Simulation summary

HSE06 with spin–orbit coupling run on tetragonal Ru4Al3B2 (P4/mmm, tetragonal) finished: Seebeck tensor component S_aa at 300 K without doping = -2 uV/K, Seebeck tensor component S_aa at 600 K without doping = 0 uV/K, Seebeck tensor component S_aa at 900 K without doping = 4 uV/K, undoped thermopower at 300 K with ∇T along c = -1 uV/K, undoped thermopower at 600 K with ∇T along c = -1 uV/K, undoped thermopower at 900 K with ∇T along c = 0 uV/K
r²SCAN with spin–orbit coupling run on orthorhombic Ba2BiInSe5 (Cmc21, orthorhombic) finished: Seebeck coefficient α at 900 K without doping = -255 uV/K
r²SCAN with spin–orbit coupling run on BaCuAs (P63/mmc) (remark: The undoped crystal's own electrons and holes change the coefficient by 10 μV/K or more up to 10²⁰ per cm³ at 300 K, up to 10²⁰ at 600 K and up to 10²⁰ at 900 K, and the second set's often at heavier doping and lower temperature too. Those values, of which some even have their sign reversed, hang on the overlap, and on giving electrons and holes the same relaxation time. r2SCAN can close a real gap. HSE06 gives these bands a gap of 0.10 eV) finished: Seebeck tensor component S_aa at 300 K without doping = 8 uV/K, Seebeck tensor component S_aa at 600 K without doping = 19 uV/K, Seebeck tensor component S_aa at 900 K without doping = 25 uV/K, undoped thermopower at 300 K with ∇T along c = -57 uV/K, undoped thermopower at 600 K with ∇T along c = -86 uV/K, undoped thermopower at 900 K with ∇T along c = -102 uV/K
r²SCAN with spin–orbit coupling run on hexagonal GST (P-3m1, trigonal) (remark: The undoped crystal's own electrons and holes change the coefficient by 10 μV/K or more up to 10¹⁹ per cm³ at 300 K, up to 10²⁰ at 600 K and up to 10²⁰ at 900 K, and the second set's often at heavier doping and lower temperature too. Those values, of which some even have their sign reversed, hang on the gap, and on giving electrons and holes the same relaxation time. r2SCAN usually makes a gap too narrow. HSE06 gives these bands a gap of 0.09 eV) finished: Seebeck tensor component S_aa at 300 K without doping = 61 uV/K, Seebeck tensor component S_aa at 600 K without doping = 18 uV/K, Seebeck tensor component S_aa at 900 K without doping = -5 uV/K, undoped thermopower at 300 K with ∇T along c = 66 uV/K, undoped thermopower at 600 K with ∇T along c = 15 uV/K, undoped thermopower at 900 K with ∇T along c = -3 uV/K
r²SCAN with spin–orbit coupling run on tetragonal Sr4SbPO (I4mm, tetragonal) finished: Seebeck coefficient α at 900 K without doping = -313 uV/K
r²SCAN with spin–orbit coupling run on hexagonal YCuPb (P63mc, hexagonal) (remark: The undoped crystal's own electrons and holes change the coefficient by 10 μV/K or more up to 10²⁰ per cm³ at 300 K, up to 10²⁰ at 600 K and up to 10²¹ at 900 K, and the second set's often at heavier doping and lower temperature too. Those values, of which some even have their sign reversed, hang on the overlap, and on giving electrons and holes the same relaxation time. r2SCAN can close a real gap. HSE06 gives these bands no gap) finished: Seebeck tensor component S_aa at 300 K without doping = -16 uV/K, Seebeck tensor component S_aa at 600 K without doping = -28 uV/K, Seebeck tensor component S_aa at 900 K without doping = -34 uV/K, undoped thermopower at 300 K with ∇T along c = -22 uV/K, undoped thermopower at 600 K with ∇T along c = -37 uV/K, undoped thermopower at 900 K with ∇T along c = -41 uV/K
HSE06 with spin–orbit coupling run on AgIn3Se5 (P1) finished: Seebeck coefficient along the maximum-conductivity direction at zero doping and T = 900 K = -436 uV/K, zero-doping Seebeck coefficient at 900 K in the second most conductive principal direction = -544 uV/K, thermoelectric power of the undoped crystal along its least conducting principal axis at 900 K = -643 uV/K
HSE06 with spin–orbit coupling run on AuSbO3 (C2/m) finished: Seebeck coefficient along the maximum-conductivity direction at zero doping and T = 300 K = -271 uV/K, Seebeck coefficient along the maximum-conductivity direction at zero doping and T = 600 K = -144 uV/K, Seebeck coefficient along the maximum-conductivity direction at zero doping and T = 900 K = -103 uV/K, zero-doping Seebeck coefficient at 300 K in the second most conductive principal direction = -346 uV/K, zero-doping Seebeck coefficient at 600 K in the second most conductive principal direction = -200 uV/K, zero-doping Seebeck coefficient at 900 K in the second most conductive principal direction = -156 uV/K